When ordered Cu₅Al₀.₅In₀.₅ [P6̄2m] is calculated with DFT-PBEsol, the unit cell volume is 148.0 Å³ and the number of atoms in the cell is 12.
When InMnTa₂ [P4/mmm] is calculated with vdW-DF2, the conventional cell volume (Z = 1) is 73.67 Å³.
We ran r2SCAN+rVV10 on C₈H₁₈ClLiN₂O₄ [Fdd2] and found that its unit-cell volume is 2486 Å³, its number of formula units Z is 8 and its volume per atom is 9.140 Å³.
When AlCu [P4/mmm] is calculated with EAM (force field) (remark: doubtful: it relaxed to a cell whose proportions differ from the given one's by over 8%), the unit-cell volume (2 atoms) is 25.24 Å³ and the volume per atom is 12.62 Å³.
We ran DFT-r2SCAN on C₅HfSi₂W₂ [R3m] and found that its volume of the conventional unit cell (hexagonal axes, Z = 3) is 373.7 Å³.
When InLiTe₂ [I4̄2d] is calculated with HSE06+D3, the conventional cell volume (Z = 4) is 492.8 Å³.
When Cd₂LiPt [Fm3̄m] is calculated with DFT-PBEsol, the volume of the conventional unit cell is 266.5 Å³ and the number of formula units Z is 4.
When SnTe₄Tl₂Zn₂ [C2/m] is calculated with DFT (LDA), the volume of the conventional unit cell is 528.7 Å³ and the number of formula units Z is 2.
When K3Ac3US8 [R-3m] is calculated with r2SCAN+rVV10, the cell volume (hexagonal axes, Z = 3) is 1431 Å³.
We ran DFT-PBEsol on Ba₄F₁₀Sn [I4/m] and found that its unit-cell volume (30 atoms) is 557.0 Å³ and its volume per atom is 18.57 Å³.
When NdTe3 [Cmcm] is calculated with DFT-r2SCAN, the cell volume V is 517.4 Å³ and the number of atoms in the cell is 16.
When Al₅Rh [I4/mcm] is calculated with DFT-HSE06, the unit-cell volume is 394.0 Å³ and the number of formula units Z is 4.